First-principles data

compound & space group & method & remark & result & experiment \\
\hline
F6K3Mo & Fm-3m, cubic & r2SCAN+U & - & energy above the convex hull 42 meV/atom; crystallographic density D_x 2.96 g/cm³ & density = 3.23 g/cm³ ((NH4)3FeF6 type) \\
BaCl6MgSr & P-31c, trigonal & r2SCAN+rVV10 & - & energy above the convex hull 82 meV/atom; E_coh per atom 4.19 eV atom⁻¹; crystallographic density D_x 2.82 g/cm³ & - \\
FeO6PbPu & P-31c, trigonal & r2SCAN+U & - & energy above the convex hull 86 meV/atom; crystallographic density D_x 7.57 g/cm³; heat of formation with spin-orbit effects included -2.000 eV atom⁻¹ & - \\
Na2Tm2B2TeO10 & P21/c & r²SCAN & 4f levels left out & energy above the convex hull 0.0 meV/atom; crystallographic density D_x 5.79 g/cm³; heat of formation with spin-orbit effects included -2.675 eV atom⁻¹ & - \\
CaCd2F9K3 & P-3m1, trigonal & r²SCAN & - & energy above the convex hull 27 meV/atom; E_coh per atom 4.00 eV atom⁻¹; crystallographic density D_x 3.60 g/cm³ & - \\
Br2HgV & P2/c, monoclinic & r2SCAN+U+rVV10 & - & energy above the convex hull 68 meV/atom; crystallographic density D_x 6.11 g/cm³; heat of formation with spin-orbit effects included -0.815 eV atom⁻¹ & - \\
K3InCl4 & Cmmm & r2SCAN+rVV10 & - & energy above the convex hull 41 meV/atom; E_coh per atom 3.28 eV atom⁻¹; crystallographic density D_x 2.53 g/cm³ & - \\
CuMgRbSe2 & Cmme, orthorhombic & r2SCAN+rVV10 & - & energy above the convex hull 39 meV/atom; E_coh per atom 3.51 eV atom⁻¹; crystallographic density D_x 4.17 g/cm³ & - \\